Q: What does r2SCAN+rVV10 give for wittichenite (BiCu3S3)?
A: The magnetization M is 0.00 μB per atom.

Task: estimate the r2SCAN+rVV10 shifted to the HSE06 gap result for RbSrSbCl6 (No. 149).
Answer: refractive index n (λ → ∞) 1.79, electronic dielectric constant 3.20, index of refraction n for 589 nm light 1.85, zero-frequency electronic birefringence Δn(0) 0.022, Δn(589 nm) 0.026 and Abbe number Vd 19

Q: What does r2SCAN+rVV10 give for barium titanium telluride (BaTiTe3) (No. 20)?
A: The volume-specific absorption cross-section σ_abs/V of a small sphere in H₂O (400–700 nm) is 14 μm²/μm³ and the volume-specific absorption cross-section σ_abs/V of a small sphere in H₂O (700–1350 nm) is 5.0 μm²/μm³.

Q: What does r2SCAN+rVV10 give for WMoSeTe3 (No. 25)?
A: The lattice parameter a is 3.483 angstrom, the b-axis length is 13.99 angstrom and the c-axis lattice parameter is 6.026 angstrom.

Task: estimate the r²SCAN result for intermetallic Y3CuAl3 (No. 12).
Answer: mean net atomic charge of Y from Bader analysis 1.52 e, mean net atomic charge of Cu from Bader analysis -1.82 e and mean net atomic charge of Al from Bader analysis -0.91 e

Task: estimate the r²SCAN result for InGe2TaO8 (No. 119).
Answer: n-type DOS effective mass 0.37 m_0, effective density of states in the conduction band at 300 K 5.7e+18 cm⁻³, energy difference between the first and second conduction bands 0.53 eV, hole effective mass 3.1 m_0, effective hole mass for density of states calculations 12 m_0 and effective density of states in the valence band at 300 K 1e+21 cm⁻³

Task: estimate the r2SCAN+rVV10 result for CsRb2TcBr8 (P2/m).
Answer: mean net atomic charge of Cs from Bader analysis 0.88 e, mean net atomic charge of Rb from Bader analysis 0.84 e, mean net atomic charge of Tc from Bader analysis 1.43 e and mean net atomic charge of Br from Bader analysis -0.50 e

Task: estimate the HSE06 result for scandium aluminum nitride (ScAlN2) (No. 129) (at p = 3 GPa).
Answer: calculated Eg (direct) 1.260 eV

Task: estimate the HSE06 + SOC result for hole carriers in Ruddlesden–Popper antiperovskite Li7O2Br3.
Answer: Seebeck coefficient α for a doping density of 1e+18/cm³ at 600 K 786 uV/K, Seebeck coefficient α for a doping density of 1e+19/cm³ at 600 K 588 uV/K, Seebeck coefficient α for a doping density of 1e+20/cm³ at 600 K 390 uV/K and Seebeck coefficient α for a doping density of 1e+21/cm³ at 600 K 203 uV/K

Q: What does r²SCAN give for Ba3Cu2Sc2O5S2 (No. 139)?
A: The incompressibility is 93 GPa.

Task: estimate the r²SCAN result for intermetallic AgAu9In2 (No. 123).
Answer: heat of formation -0.10 eV/atom

Task: estimate the r²SCAN result for lanthanum aluminum oxide (La4Al3O10) (No. 139).
Answer: volume 11.7 Å3/atom

Task: estimate the PET-MAD-S 1.6 (machine-learned potential) result for the (100) surface plane of Cd2HgSSe2 (No. 119) (d_slab = 6.4 Å).
Answer: surface energy γ 0.37 J m-2

Task: estimate the r²SCAN result for Ge2SiN4 (No. 160).
Answer: lattice parameter a 5.699 angstrom, c-axis lattice parameter 13.94 angstrom, ρ 5.828 g/cc and mean nearest-neighbor separation 1.863 angstrom

Q: What does r²SCAN give for Sc6CSe3S2 (C2/m)?
A: The shortest Sc–C distance is 2.32 angstrom, the shortest Sc–S distance is 2.60 angstrom and the shortest Sc–Se distance is 2.70 angstrom.

Task: estimate the r²SCAN result for Y5Se2S5 (No. 12).
Answer: volume 23.8 Å3/atom